* ordered GaAs0.375Sb0.625 in #160: r²SCAN volume of the conventional unit cell (hexagonal axes, 48 atoms) 1275 Å³
* NbZr3N4 in #12: r²SCAN volume of the conventional unit cell 187.7 Å³, number of formula units Z 2
* SrBa2SeO6 in #225: r2SCAN+rVV10 volume of the conventional unit cell (40 atoms) 581.2 Å³
* CoFe2YC in #123: PBEsol volume of the conventional unit cell (5 atoms) 58.05 Å³
* Sr8As5Te in #82: r2SCAN+rVV10 volume of the conventional unit cell (28 atoms) 856.5 Å³
* Bi2PbSe4 in #166: PBE volume of the conventional unit cell (hexagonal axes) 659.4 Å³, number of formula units Z 3
* PtRu5NbTa in #25: PBE volume of the conventional unit cell 119.1 Å³, number of formula units Z 1
* TaC in #189: PBEsol volume of the conventional unit cell 71.34 Å³, number of atoms in the cell 6
* Ga2Sn2S5 in Pna21: optB88-vdW volume of the conventional unit cell (Z = 4) 868.7 Å³, volume per atom 24.13 Å³
* InAgSe2 in #166: r2SCAN+rVV10 volume of the conventional unit cell (hexagonal axes, 12 atoms) 265.9 Å³
* MnOsSi4 in P4/mmm: HSE06 volume of the conventional unit cell 81.23 Å³, number of atoms in the cell 6, volume per atom 13.54 Å³
* ErOH in F-43m: r²SCAN volume of the conventional unit cell (Z = 4) 141.9 Å³